Simulation summary

r²SCAN run on a-As14Sb40Se46 (remark: a learned potential made the glass) finished: static dielectric constant = 31.238
r²SCAN run on a-AlLaSiOxNy (Al:La:Si = 36:32:32, O:N = 68:32) (remark: a learned potential made the glass) finished: static dielectric constant = 14.438
r²SCAN run on a-Si0.6B0.32Zr0.08O1.84 (remark: a learned potential made the glass) finished: static dielectric constant = 4.154
r2SCAN+rVV10 run on a-Ge14Se50Te36 (remark: a learned potential made the glass) finished: static dielectric constant = 18.6
r²SCAN run on a-Zn0.71Hf0.29O1.29 (remark: a learned potential made the glass) finished: static dielectric constant = 15.179
r²SCAN run on a-Zr0.7Ti0.3O2 (remark: a learned potential made the glass) finished: static dielectric constant = 25.864
r²SCAN run on a-Ge0.5Pb0.36Al0.14O1.57 (remark: a learned potential made the glass) finished: static dielectric constant = 11.777
r²SCAN run on a-SiBaAlOxNy (Si:Ba:Al = 86:9:5, O:N = 35:65) (remark: a learned potential made the glass) finished: static dielectric constant = 8.27
r²SCAN run on a-Si0.53B0.47O1.765 (remark: a learned potential made the glass) finished: static dielectric constant = 3.529
r²SCAN run on a-Al0.82Hf0.18O1.59 (remark: a learned potential made the glass) finished: static dielectric constant = 10.359
r²SCAN run on a-SiYBOxNy (Si:Y:B = 52:40:8, O:N = 49:51) (remark: a learned potential made the glass) finished: static dielectric constant = 12.895
r²SCAN run on a-Si0.42Al0.4Zr0.18O1.8 (remark: a learned potential made the glass) finished: static dielectric constant = 6.962
r²SCAN run on a-Ti0.71Hf0.15Zr0.14O2 (remark: a learned potential made the glass) finished: static dielectric constant = 27.140
r²SCAN run on amorphous Al40Zn37Si23 oxide (remark: a learned potential made the glass) finished: static dielectric constant = 8.985
r²SCAN run on a-Hf0.63Al0.23Zr0.14O1.885 (remark: a learned potential made the glass) finished: static dielectric constant = 17.475
r²SCAN run on a-Ti0.61Sc0.39O1.805 (remark: a learned potential made the glass) finished: static dielectric constant = 26.823